First-principles data

We ran r2SCAN on Cu2HgO4 in I41/a (at 600 K) and found that its third-order force as a percentage of the second-order force for classical thermal displacements is 21, its percent of heat-carrying phonon scattering due to four-phonon processes is 15 and its wave-like tunneling share of κL in percent is 18.
We ran r2SCAN on triclinic Ba₃Ge₂B₆O₁₆ in P1̄, triclinic (at a temperature of 300 K) and found that its third-order force as a percentage of the second-order force for classical thermal displacements is 13, its percent of heat-carrying phonon scattering due to four-phonon processes is 25 and its wave-like tunneling share of κL in percent is 20.
When CsCl-type VRu (at a temperature of 600 K) is calculated with r2SCAN, the third-order force as a percentage of the second-order force for classical thermal displacements is 20, the percent of heat-carrying phonon scattering due to four-phonon processes is 19 and the wave-like tunneling share of κL in percent is 2.
When hexagonal Na₆MnSe₄ in P6₃mc, hexagonal (at a temperature of 300 K) is calculated with r2SCAN+rVV10, the third-order force as a percentage of the second-order force for classical thermal displacements is 26, the percent of heat-carrying phonon scattering due to four-phonon processes is 14 and the wave-like tunneling share of κL in percent is 24.
When orthorhombic Ca₂HfO₄ in Pbca, orthorhombic (at a temperature of 300 K) is calculated with r2SCAN, the third-order force as a percentage of the second-order force for classical thermal displacements is 15, the percent of heat-carrying phonon scattering due to four-phonon processes is 6 and the wave-like tunneling share of κL in percent is 11.
When trigonal NiMn₂O₆ in P3̄1m, trigonal (at a temperature of 600 K) is calculated with r2SCAN+U, the third-order force as a percentage of the second-order force for classical thermal displacements is 20, the percent of heat-carrying phonon scattering due to four-phonon processes is 7 and the wave-like tunneling share of κL in percent is 6.
When RbErO2 in R-3m (at 300 K) is calculated with r2SCAN, the third-order force as a percentage of the second-order force for classical thermal displacements is 18, the percent of heat-carrying phonon scattering due to four-phonon processes is 13 and the wave-like tunneling share of κL in percent is 2.
When SrBiVO5 in P-1 (at 300 K) is calculated with r2SCAN, the third-order force as a percentage of the second-order force for classical thermal displacements is 15, the percent of heat-carrying phonon scattering due to four-phonon processes is 11 and the wave-like tunneling share of κL in percent is 11.
When Na2BeF4 in P21/c (at 300 K) is calculated with r2SCAN, the third-order force as a percentage of the second-order force for classical thermal displacements is 21, the percent of heat-carrying phonon scattering due to four-phonon processes is 15 and the wave-like tunneling share of κL in percent is 39.
When beta-MoO₃ (at a temperature of 300 K) is calculated with r2SCAN, the third-order force as a percentage of the second-order force for classical thermal displacements is 14, the percent of heat-carrying phonon scattering due to four-phonon processes is 12 and the wave-like tunneling share of κL in percent is 11.
We ran r2SCAN+rVV10 on cubic InAl₃Sb₄ in P4̄3m, cubic (at a temperature of 600 K) and found that its third-order force as a percentage of the second-order force for classical thermal displacements is 24, its percent of heat-carrying phonon scattering due to four-phonon processes is 26 and its wave-like tunneling share of κL in percent is 1.
When melilite-type Er₂Be₂GeO₇ (at a temperature of 300 K) is calculated with r2SCAN, the third-order force as a percentage of the second-order force for classical thermal displacements is 15, the percent of heat-carrying phonon scattering due to four-phonon processes is 8 and the wave-like tunneling share of κL in percent is 11.
When monoclinic Tm(SeO₃)F in P2₁/c, monoclinic (at a temperature of 300 K) is calculated with r2SCAN, the third-order force as a percentage of the second-order force for classical thermal displacements is 15, the percent of heat-carrying phonon scattering due to four-phonon processes is 6 and the wave-like tunneling share of κL in percent is 11.
When Ba2In2O5 in Ima2 (at 600 K) is calculated with r2SCAN, the third-order force as a percentage of the second-order force for classical thermal displacements is 28, the percent of heat-carrying phonon scattering due to four-phonon processes is 14 and the wave-like tunneling share of κL in percent is 30.
We ran r2SCAN+rVV10 on RbMnP in P4/nmm (at 300 K) and found that its third-order force as a percentage of the second-order force for classical thermal displacements is 21, its percent of heat-carrying phonon scattering due to four-phonon processes is 9 and its wave-like tunneling share of κL in percent is 1.
We ran r2SCAN on sulfohalite (Na₆(SO₄)₂ClF) (at a temperature of 300 K) and found that its third-order force as a percentage of the second-order force for classical thermal displacements is 15.